Computed values

Hg$_{3}$HfSe$_{2}$Cl$_{6}$ (P$\bar{3}$m1, no. 164) was studied in r2SCAN+rVV10, where its average atomic basin volume of mercury from Bader analysis equals 24.0 Å^3, its average atomic basin volume of hafnium from Bader analysis equals 11.4 Å^3, its average atomic basin volume of selenium from Bader analysis equals 30.8 Å^3 and its average atomic basin volume of chlorine from Bader analysis equals 31.6 Å^3.
Within r2SCAN, Sr3ZnGe3 (C2/m) is found to have an average atomic basin volume of strontium from Bader analysis of 20.8 Å^3, an average atomic basin volume of zinc from Bader analysis of 20.6 Å^3 and an average atomic basin volume of germanium from Bader analysis of 33.5 Å^3.
Within r2SCAN, Fe$_{3}$Ni$_{3}$Pt$_{2}$ (Pmmm, no. 47) is found to have an average atomic basin volume of iron from Bader analysis of 10.3 Å^3, an average atomic basin volume of nickel from Bader analysis of 11.0 Å^3 and an average atomic basin volume of platinum from Bader analysis of 17.9 Å^3.
Sr2PdAl3 (R-3m) was studied in r2SCAN, where its average atomic basin volume of strontium from Bader analysis equals 18.9 Å^3, its average atomic basin volume of palladium from Bader analysis equals 28.4 Å^3 and its average atomic basin volume of aluminum from Bader analysis equals 22.6 Å^3.
BaSr$_{2}$LaPd (P4/mmm, no. 123) was studied in r2SCAN, where its average atomic basin volume of barium from Bader analysis equals 54.4 Å^3, its average atomic basin volume of strontium from Bader analysis equals 29.2 Å^3, its average atomic basin volume of lanthanum from Bader analysis equals 58.0 Å^3 and its average atomic basin volume of palladium from Bader analysis equals 52.4 Å^3.
Ni2IrCu (Cmmm) was studied in r2SCAN, where its average atomic basin volume of nickel from Bader analysis equals 10.4 Å^3, its average atomic basin volume of iridium from Bader analysis equals 15.9 Å^3 and its average atomic basin volume of copper from Bader analysis equals 10.6 Å^3.
Within r2SCAN, Zr$_{4}$TaGa$_{3}$ (I4/mcm, no. 140) is found to have an average atomic basin volume of zirconium from Bader analysis of 16.8 Å^3, an average atomic basin volume of tantalum from Bader analysis of 19.7 Å^3 and an average atomic basin volume of gallium from Bader analysis of 22.5 Å^3.
Within r2SCAN, tetragonal DyIr2Si2 (I4/mmm) is found to have an average atomic basin volume of dysprosium from Bader analysis of 15.4 Å^3, an average atomic basin volume of iridium from Bader analysis of 21.3 Å^3 and an average atomic basin volume of silicon from Bader analysis of 11.8 Å^3.
Within r2SCAN, double perovskite Ba2CdWO6 is found to have an average atomic basin volume of barium from Bader analysis of 22.7 Å^3, an average atomic basin volume of cadmium from Bader analysis of 13.1 Å^3, an average atomic basin volume of tungsten from Bader analysis of 8.4 Å^3 and an average atomic basin volume of oxygen from Bader analysis of 13.2 Å^3.
Within r2SCAN, La$_{2}$Pd$_{5}$Pt (Pbam, no. 55) is found to have an average atomic basin volume of lanthanum from Bader analysis of 17.9 Å^3, an average atomic basin volume of palladium from Bader analysis of 18.4 Å^3 and an average atomic basin volume of platinum from Bader analysis of 21.0 Å^3.
C20H10CoN12 (P-1) was studied in r2SCAN+rVV10, where its average atomic basin volume of cobalt from Bader analysis equals 8.9 Å^3, its average atomic basin volume of carbon from Bader analysis equals 10.5 Å^3, its average atomic basin volume of nitrogen from Bader analysis equals 16.4 Å^3 and its average atomic basin volume of hydrogen from Bader analysis equals 5.7 Å^3.
MnOF (P4$_{1}$2$_{1}$2, no. 92) was studied in r2SCAN+U, where its average atomic basin volume of manganese from Bader analysis equals 8.0 Å^3, its average atomic basin volume of oxygen from Bader analysis equals 12.6 Å^3 and its average atomic basin volume of fluorine from Bader analysis equals 11.7 Å^3.
Ta$_{2}$V$_{3}$Co (R$\bar{3}$m, no. 166) was studied in r2SCAN, where its average atomic basin volume of tantalum from Bader analysis equals 17.1 Å^3, its average atomic basin volume of vanadium from Bader analysis equals 12.2 Å^3 and its average atomic basin volume of cobalt from Bader analysis equals 15.5 Å^3.
Cs8Au5At (I-4) was studied in r2SCAN, where its average atomic basin volume of cesium from Bader analysis equals 42.0 Å^3, its average atomic basin volume of gold from Bader analysis equals 52.9 Å^3 and its average atomic basin volume of astatine from Bader analysis equals 63.3 Å^3.
Within r2SCAN+rVV10, Sr$_{6}$P$_{3}$S (P2$_{1}$/c, no. 14) is found to have an average atomic basin volume of strontium from Bader analysis of 22.9 Å^3, an average atomic basin volume of phosphorus from Bader analysis of 48.1 Å^3 and an average atomic basin volume of sulfur from Bader analysis of 37.5 Å^3.
Within r2SCAN, Zr$_{3}$CoRu$_{2}$ (P4/mmm, no. 123) is found to have an average atomic basin volume of zirconium from Bader analysis of 13.5 Å^3, an average atomic basin volume of cobalt from Bader analysis of 18.4 Å^3 and an average atomic basin volume of ruthenium from Bader analysis of 21.7 Å^3.
Ba$_{6}$Au$_{3}$Zn (P2$_{1}$/m, no. 11) was studied in r2SCAN, where its average atomic basin volume of barium from Bader analysis equals 40.1 Å^3, its average atomic basin volume of gold from Bader analysis equals 44.9 Å^3 and its average atomic basin volume of zinc from Bader analysis equals 46.6 Å^3.
Er$_{3}$Os (Pnma, no. 62) was studied in r2SCAN, where its average atomic basin volume of erbium from Bader analysis equals 21.6 Å^3 and its average atomic basin volume of osmium from Bader analysis equals 36.6 Å^3.
Within r2SCAN, Ni$_{5}$Pt$_{6}$Ge (Immm, no. 71) is found to have an average atomic basin volume of nickel from Bader analysis of 9.9 Å^3, an average atomic basin volume of platinum from Bader analysis of 16.6 Å^3 and an average atomic basin volume of germanium from Bader analysis of 11.3 Å^3.
Ni$_{2}$Pt (C2/m, no. 12) was studied in r2SCAN, where its average atomic basin volume of nickel from Bader analysis equals 10.4 Å^3 and its average atomic basin volume of platinum from Bader analysis equals 16.4 Å^3.
CdGa$_{2}$SnAs$_{4}$ (I$\bar{4}$2m, no. 121) was studied in r2SCAN+rVV10, where its average atomic basin volume of cadmium from Bader analysis equals 22.5 Å^3, its average atomic basin volume of gallium from Bader analysis equals 17.2 Å^3, its average atomic basin volume of tin from Bader analysis equals 24.5 Å^3 and its average atomic basin volume of arsenic from Bader analysis equals 29.9 Å^3.
Sc2Zr2Ir3 (R-3m) was studied in r2SCAN, where its average atomic basin volume of scandium from Bader analysis equals 11.7 Å^3, its average atomic basin volume of zirconium from Bader analysis equals 13.3 Å^3 and its average atomic basin volume of iridium from Bader analysis equals 28.3 Å^3.
CoZn7 (Fm-3m) was studied in r2SCAN, where its average atomic basin volume of cobalt from Bader analysis equals 13.4 Å^3 and its average atomic basin volume of zinc from Bader analysis equals 13.3 Å^3.
Mg$_{4}$Ir$_{2}$In$_{5}$ (P2/m, no. 10) was studied in r2SCAN, where its average atomic basin volume of magnesium from Bader analysis equals 6.3 Å^3, its average atomic basin volume of iridium from Bader analysis equals 29.6 Å^3 and its average atomic basin volume of indium from Bader analysis equals 28.8 Å^3.
MnTaTe$_{4}$ (P$\bar{3}$m1, no. 164) was studied in r2SCAN+rVV10, where its average atomic basin volume of manganese from Bader analysis equals 11.9 Å^3, its average atomic basin volume of tantalum from Bader analysis equals 15.9 Å^3 and its average atomic basin volume of tellurium from Bader analysis equals 34.0 Å^3.
Ta$_{4}$GeC$_{2}$Sb (P$\bar{6}$m2, no. 187) was studied in r2SCAN, where its average atomic basin volume of tantalum from Bader analysis equals 13.1 Å^3, its average atomic basin volume of germanium from Bader analysis equals 19.7 Å^3, its average atomic basin volume of carbon from Bader analysis equals 11.8 Å^3 and its average atomic basin volume of antimony from Bader analysis equals 23.8 Å^3.
Within r2SCAN, Zr$_{2}$Mn$_{5}$AlB$_{2}$ (P4/mbm, no. 127) is found to have an average atomic basin volume of zirconium from Bader analysis of 13.2 Å^3, an average atomic basin volume of manganese from Bader analysis of 13.4 Å^3, an average atomic basin volume of aluminum from Bader analysis of 13.0 Å^3 and an average atomic basin volume of boron from Bader analysis of 10.7 Å^3.
Within r2SCAN, K$_{3}$VO$_{2}$(SO$_{4}$)$_{2}$ (P2$_{1}$, no. 4) is found to have an average atomic basin volume of potassium from Bader analysis of 20.1 Å^3, an average atomic basin volume of vanadium from Bader analysis of 7.0 Å^3, an average atomic basin volume of sulfur from Bader analysis of 3.6 Å^3 and an average atomic basin volume of oxygen from Bader analysis of 17.5 Å^3.
SrCa2AsN (P4/mmm) was studied in r2SCAN, where its average atomic basin volume of strontium from Bader analysis equals 18.8 Å^3, its average atomic basin volume of calcium from Bader analysis equals 14.7 Å^3, its average atomic basin volume of arsenic from Bader analysis equals 47.3 Å^3 and its average atomic basin volume of nitrogen from Bader analysis equals 19.4 Å^3.
Y$_{4}$SnTe$_{3}$ (I4/mmm, no. 139) was studied in r2SCAN+rVV10, where its average atomic basin volume of yttrium from Bader analysis equals 17.3 Å^3, its average atomic basin volume of tin from Bader analysis equals 42.7 Å^3 and its average atomic basin volume of tellurium from Bader analysis equals 40.8 Å^3.
Within r2SCAN+U, BaFeO$_{3}$ (Cmcm, no. 63) is found to have an average atomic basin volume of barium from Bader analysis of 22.8 Å^3, an average atomic basin volume of iron from Bader analysis of 6.6 Å^3 and an average atomic basin volume of oxygen from Bader analysis of 12.7 Å^3.
Within r2SCAN, Ni$_{2}$GaAl (Fm$\bar{3}$m, no. 225) is found to have an average atomic basin volume of nickel from Bader analysis of 14.6 Å^3, an average atomic basin volume of gallium from Bader analysis of 12.2 Å^3 and an average atomic basin volume of aluminum from Bader analysis of 5.8 Å^3.